Crystal & Space group & System & Theory & Remark & Result & expt. \\
\hline
chalcopyrite silver aluminium telluride & - & - & HSE06+D3 & - & theoretical direct band gap 2.31 eV; ρ 5.54 g/cm^3; ΔE vs. competing phases -28 meV/atom & band gap = 2.2 eV (chalcopyrite) \\
IrCaP & P213 & - & r²SCAN & - & bulk modulus B 113 GPa & - \\
ZnTbCsSe3 & Cmcm & missing Se atom (V_Se), site 8f at 0 0.38 0.56 & r²SCAN+rVV10 with HSE06 band edges & further charges may be stable & E_ZPL (electron capture, initial charge +1) 1.76 eV; reorganisation energy λ for electron capture by a centre of charge +1 0.77 eV; mean phonon energy E_ph for capture of an electron by the +1 charge state 16 meV; S (Huang–Rhys, lower bound) for e⁻ capture at q = +1 47.4; classical NMP barrier (e⁻ capture, initial charge state +1) 0.32 eV; free-to-bound emission peak (radiative electron capture, initial q = +1) 0.99 eV & - \\
Sc2GeSe4 & P-1 & - & PBEsol & doubtful: the gap is so narrow that the bands may be inverted & directional harmonic mean hole mass ⟨1/m_h*⟩⁻¹ 0.384 m₀ & - \\
MoTi4 & C2/m & - & PBEsol & doubtful & ρ(300 K) 73.6 μΩ cm & Ti0.8Mo0.2 (alloy, Im-3m): resistivity = 118 μΩ cm (298 K) \\
AlGaN2 & P3m1 & - & vdW-DF2 & - & theoretical band gap E_g 2.57 eV & - \\
GaAl3As4 & P-43m & Mg on Al's site, in the growth that favours it most & r²SCAN with HSE06 band edges & - & formation energy at the VBM for charge state 0 1.31 eV; formation energy at the VBM for charge state -1 1.39 eV & - \\
RuBaSbO6 & P312 & - & r²SCAN and HSE06 & - & C11 202 GPa; C12 104 GPa; C13 56.1 GPa; C33 110 GPa; C44 35.0 GPa; C15 -15.6 GPa & - \\
MoPr2B2O9 & P-1 & Zr atom occupying a Pr lattice site (Zr_Pr), site 2i at 0.34 0.29 0.95 & HSE06 & further charges may be stable; 4f levels left out & trap level E_t − E_v (+/0) 4.00 eV; trap depth E_c − E_t (+/0) 0.73 eV & - \\
TaPuCe2N5 & Cmc21 & - & r²SCAN & - & Ce-site μ_spin magnitude (incl. SOC) 0.77 Bohr magnetons; Pu-site μ_spin magnitude (incl. SOC) 3.55 Bohr magnetons; net μ_spin (SOC) 5.80 μB per formula unit & - \\
GaCoFe2C & C2/m & - & r²SCAN & - & d_NN(Co–C) 1.89 angstrom; d_NN(Fe–C) 1.91 angstrom; d_NN(Co–Ga) 2.61 angstrom & - \\
LiNa2PSe4 & I-4 & - & PET-OMat-S (machine-learned potential) & doubtful: the cell is unstable against strain in DFT & G_VRH 7.93 GPa; polycrystalline Young's modulus (Hill) 21.30 GPa; elastic modulus C11 42.49 GPa; elastic modulus C12 14.08 GPa; elastic modulus C13 18.54 GPa; elastic modulus C33 23.19 GPa & - \\
ScLiTe2 & R-3m & - & rSCAN & doubtful: it includes the strain energy of another functional's geometry & formation energy from the elements -1.38 eV atom⁻¹ & - \\
BaPt & P63/mmc & (20-21) surface & r²SCAN+rVV10 & - & electron work function 2.35 eV & - \\
Li2HgGeS3Se & Cc & - & revM06 & doubtful: it includes the strain energy of another functional's geometry & energy relative to the ordered Cm structure 8.384 meV/atom & - \\
TaOI2 & C2/m & two-dimensional (2D) nanosheet, 1 layer & r²SCAN+D3(BJ) & - & cleaving energy 0.26 J m⁻² & - \\
CdBi2GeO6 & Pbcn & - & r²SCAN & - & bandgap pressure coefficient α_P 9.9 meV/GPa; theoretical slope of E_g versus the natural logarithm of volume -0.73 eV; theoretical rate of change of the minimum vertical gap with the natural logarithm of volume -0.73 eV; inverse volume compressibility 73.3 GPa & - \\
V2HfSiC4 & P3m1 & - & LDA & doubtful: it includes the strain energy of another functional's geometry & formation energy from the elements 0.04 eV atom⁻¹ & - \\
WS2/ZrSe3 bilayer & - & - & r²SCAN+rVV10 & - & binding energy E_b 17.14 meV/Å²; vdW gap width 3.465 angstrom; interlayer dipole step 0.071 eV & - \\
MgSrP3O2N5 & P21/c & - & r²SCAN & - & formation energy from the elements -1.56 eV atom⁻¹ & - \\
In2Ra2O5 & Ima2 & Cl atom occupying an O lattice site (Cl_O), site 8c at 0.14 0.05 0.48 & r²SCAN with HSE06 band edges & - & trap level E_t − E_v (+/0) 1.87 eV; trap depth E_c − E_t (+/0) 0.01 eV & - \\
MgGeTeO6 & P42nm & temperature: 300 & Boltzmann equation in r²SCAN & - & avg. lattice thermal conductivity (LTC) at 300 K with the r2SCAN meta-GGA 24.0 W/m·K; smallest eigenvalue of the κ_L tensor at 300 K (r2SCAN-BTE) 22.52 W/m·K; lattice thermal conductivity anisotropy ratio κ_max/κ_min at 300 K (BTE, r2SCAN) 1.20; average relative linewidth ⟨Γ/ω⟩ at 300 K from the r2SCAN phonon Boltzmann equation 0.82 %; fractional contribution of intermode tunnelling to κ_ph at T = 300 K from the phonon Boltzmann equation in r2SCAN 1.48 % & - \\
Al2Ga3P3S3 & Pmm2 & - & r²SCAN shifted to the HSE06 gap & - & a-axis refractive index at 589 nm 2.73; index of refraction along b at a wavelength of 589 nm 2.70; real part of the refractive index for E ∥ c at 589 nm 2.73 & - \\
MoY3O7 & C2221 & (110) face, a half-occupied layer of O termination above 2 O, 2 Y, 2 Y, 2 O, 2 O and 3 O, from the bulk band edges & HSE06 & - & conduction band minimum below the vacuum level 4.06 eV & - \\